According to r²SCAN shifted to the HSE06 gap, Mg3CdO4 in Pmn21 has an onset of direct absorption at 1 per μm of 3.87 eV, a theoretical onset above band gap of 0.15 eV, an onset of direct absorption at 10 per μm of 4.39 eV, a direct absorption at 589 nm of 0.00 per μm and an efficiency of an ideal solar cell 0.5 μm thick by direct absorption of 0.1 %. According to r²SCAN+rVV10 shifted to the HSE06 gap, MgGe2Br6 in C2/m has an onset of direct absorption at 1 per μm of 3.49 eV, a theoretical onset above band gap of 0.20 eV, an onset of direct absorption at 10 per μm of 4.02 eV, a direct absorption at 589 nm of 0.00 per μm and an efficiency of an ideal solar cell 0.5 μm thick by direct absorption of 1.2 %.